MnCoSb (P4/nmm) by r²SCAN => energy above hull 17 meV/atom, cohesive energy 3.67 eV/atom, states at Fermi level 0.35 per eV per atom, unenhanced Sommerfeld coefficient 2.49 mJ/(mol K²), density 7.79 g/cm³, formation energy with spin-orbit coupling -0.170 eV/atom
Hf3MoC3N (Amm2) by PBEsol+DMFT => electronic heat capacity coefficient γ 8.272 mJ/(mol K²)
La2Pt4AgSn3 (P-4m2) by r²SCAN => energy above hull 56 meV/atom, cohesive energy 5.19 eV/atom, states at Fermi level 0.51 per eV per atom, unenhanced Sommerfeld coefficient 12.1 mJ/(mol K²), density 11.28 g/cm³, formation energy with spin-orbit coupling -0.838 eV/atom
distrontium cuprate (Sr2CuO3) (Immm), element: Sr by harmonic phonons (r2SCAN+U, with PBEsol+U's Born charges) => ratio of the lowest phonon gap's upper edge to its lower (1 if there is no gap) by r2SCAN+U 1, zero-point energy by r2SCAN+U 49.1 meV per atom, vibrational entropy at 298 K by r2SCAN+U 145.2 J/(mol K), harmonic heat capacity at 298 K by r2SCAN+U 128.4 J/(mol K), mean frequency of Sr's vibrations by r2SCAN+U 151 cm⁻¹, mean force constant of Sr by r2SCAN+U 131 N/m
Hf2Ti4In3N3 (C2/c) by r²SCAN => energy above hull 10 meV/atom, cohesive energy 5.59 eV/atom, states at Fermi level 0.47 per eV per atom, unenhanced Sommerfeld coefficient 13.4 mJ/(mol K²), density 8.56 g/cm³, formation energy with spin-orbit coupling -1.177 eV/atom
SrFeP2O7 (P2_1/c) by r2SCAN+U => isochoric heat capacity (50 K) 32 J/(mol K), isochoric heat capacity (100 K) 82 J/(mol K), isochoric heat capacity (200 K) 145 J/(mol K), isochoric heat capacity (298 K) 183 J/(mol K), isochoric heat capacity (600 K) 238 J/(mol K), isochoric heat capacity (1000 K) 260 J/(mol K)
Sc2ZrP (Cmcm) by r²SCAN => energy above hull 17 meV/atom, cohesive energy 5.18 eV/atom, states at Fermi level 0.55 per eV per atom, unenhanced Sommerfeld coefficient 5.16 mJ/(mol K²), density 4.39 g/cm³
Mn2Zn3Ga (C2/m) by r²SCAN => energy above hull 40 meV/atom, cohesive energy 2.39 eV/atom, states at Fermi level 0.46 per eV per atom, unenhanced Sommerfeld coefficient 6.54 mJ/(mol K²), density 7.22 g/cm³
RuCu4Zn5 (Pmmm) by r²SCAN => energy above hull 44 meV/atom, cohesive energy 3.00 eV/atom, states at Fermi level 0.24 per eV per atom, unenhanced Sommerfeld coefficient 5.6 mJ/(mol K²), density 8.96 g/cm³
WFe2AuN (P4/mmm) by PBEsol+DMFT (remark: not the ground state) => electronic heat capacity coefficient γ 44.040 mJ/(mol K²)
ZnBe2S3 (Imm2) by first-order quasi-harmonic phonons in HSE06 (with r2SCAN's k-mesh correction) => mean linear thermal expansion at 300 K by HSE06 6.8 10⁻⁶/K, mean linear thermal expansion from 300 to 1000 K by HSE06 8.6 10⁻⁶/K, mean Grüneisen parameter at 300 K by HSE06 0.88, thermal pressure coefficient at 300 K by HSE06 1.78 MPa/K, Reuss bulk modulus at 300 K by HSE06 86.5 GPa, heat capacity at constant pressure at 300 K by HSE06 118.8 J/(mol K)
La5Co2Ag2 (Cmce) by r²SCAN => energy above hull 115 meV/atom, cohesive energy 3.91 eV/atom, states at Fermi level 0.80 per eV per atom, unenhanced Sommerfeld coefficient 17.01 mJ/(mol K²), density 7.14 g/cm³
Ta2VSi6 (C222) by r²SCAN => energy above hull 20 meV/atom, cohesive energy 5.84 eV/atom, states at Fermi level 0.39 per eV per atom, unenhanced Sommerfeld coefficient 8.19 mJ/(mol K²), density 7.75 g/cm³, formation energy with spin-orbit coupling -0.439 eV/atom
Ta3VFe2 (P4/mmm) by r²SCAN => energy above hull 60 meV/atom, cohesive energy 6.36 eV/atom, states at Fermi level 0.58 per eV per atom, unenhanced Sommerfeld coefficient 8.22 mJ/(mol K²), density 13.19 g/cm³, formation energy with spin-orbit coupling -0.061 eV/atom
Ti2Ru5B4 (Pbam) by r²SCAN => energy above hull 3 meV/atom, cohesive energy 6.57 eV/atom, states at Fermi level 0.31 per eV per atom, unenhanced Sommerfeld coefficient 8.0 mJ/(mol K²), density 8.76 g/cm³
Pt3Ag2 (R-3m) by r²SCAN => energy above hull 22 meV/atom, cohesive energy 4.60 eV/atom, states at Fermi level 0.75 per eV per atom, unenhanced Sommerfeld coefficient 8.80 mJ/(mol K²), density 16.76 g/cm³, formation energy with spin-orbit coupling -0.038 eV/atom
CoNiB (Fmmm) by r²SCAN => energy above hull 20 meV/atom, cohesive energy 5.41 eV/atom, states at Fermi level 0.54 per eV per atom, unenhanced Sommerfeld coefficient 3.81 mJ/(mol K²), density 8.28 g/cm³
BaRhZn2(11-20) (R3m), 4.4 Å thick film by PBEsol+DMFT => electronic heat capacity coefficient γ 4.036 mJ/(mol K²)
CaMg2BiAs (P3m1) by r²SCAN => lowest optical phonon at the zone centre (negative if imaginary) 83.95 cm⁻¹, mean linear thermal expansion coefficient at 300 K 14.27 10⁻⁶/K, thermal expansion coefficient across the c axis at 300 K 12.92 10⁻⁶/K, thermal expansion coefficient along the c axis at 300 K 16.97 10⁻⁶/K, mean Grüneisen parameter at 300 K 1.333, heat capacity at constant pressure at 300 K 119.70 J/(mol K)
Cu2O(AsO4) (Pnnm) by r²SCAN => energy above hull 43 meV/atom, cohesive energy 4.04 eV/atom, states at Fermi level 0.33 per eV per atom, unenhanced Sommerfeld coefficient 6.24 mJ/(mol K²), density 4.59 g/cm³
V2Pd5Pt (I4/mmm) by PBEsol+DMFT (remark: not the ground state) => electronic heat capacity coefficient γ 119.76 mJ/(mol K²)
Fe3Ir4 (I4/mmm) by r²SCAN => energy above hull 140 meV/atom, cohesive energy 6.11 eV/atom, states at Fermi level 0.84 per eV per atom, unenhanced Sommerfeld coefficient 13.86 mJ/(mol K²), density 16.6 g/cm³, formation energy with spin-orbit coupling -0.042 eV/atom
ZrNbAs (I4/mmm), -1.6% biaxial strain parallel to (001) by PBEsol+DMFT => electronic heat capacity coefficient γ 3.501 mJ/(mol K²)
MnNbSe4 (P2/m) by r2SCAN+rVV10 => energy above hull 58 meV/atom, cohesive energy 4.30 eV/atom, states at Fermi level 0.35 per eV per atom, unenhanced Sommerfeld coefficient 4.98 mJ/(mol K²), density 5.74 g/cm³